Calculated properties

compound & method & remark & result \\
\hline
Ibam SiSe2(010) on P63/mmc MoTe2(0001), fit 2 & r²SCAN+rVV10 & - & interface separation energy 0.224 J m⁻²; closest atomic contact across the interface 3.75 Å; dipole potential step across the interface -0.0918 eV \\
In(101)/orthorhombic perovskite-structured NaTaO₃(001) stack & r²SCAN+rVV10 & this method failed a lab check: a work of adhesion's change between two substrates & work of interfacial separation per unit area 0.59 J m⁻²; metal–substrate work of adhesion W_a (not exceeding 2σ_metal) 0.59 J m⁻²; contact angle (CA) 82 ° \\
HfSi₂(010) (Cmcm)/Ga₂O₃(011̄2) (R3̄c) stack & r²SCAN+rVV10 & this method failed a lab check: work of separation & interface separation energy 2.51 J m⁻² \\
F-43m GaAs(110) on Fm-3m HgF2(110) & r²SCAN+rVV10 & - & interface separation energy 1.97 J m⁻²; closest atomic contact across the interface 1.83 Å \\
BeTe(111)A (F4̄3m)/Al₂O₃(0001) (R3̄c) stack, lattice match 2 & r²SCAN+rVV10 & - & interface separation energy 1.11 J m⁻²; closest atomic contact across the interface 1.62 Å; dipole potential step across the interface 1.25 eV \\
SrPd₂(111) (Fd3̄m)/CuAlS₂(103) (I4̄2d) stack & r²SCAN+rVV10 & this method failed a lab check: work of separation & interface separation energy 1.73 J m⁻² \\
Co(0001)/wurtzite-structured ZnO(112̄0) stack & r²SCAN+rVV10 & this method failed a lab check: a work of adhesion's change between two substrates & work of interfacial separation per unit area 1.66 J m⁻²; metal–substrate work of adhesion W_a (not exceeding 2σ_metal) 1.66 J m⁻²; contact angle (CA) 110 ° \\
BiNbO₄(010) (Pnna)/ZnCr₂O₄(111) (Fd3̄m) stack & r²SCAN+rVV10 & - & interface separation energy 1.07 J m⁻²; closest atomic contact across the interface 1.92 Å; dipole potential step across the interface -1.46 eV \\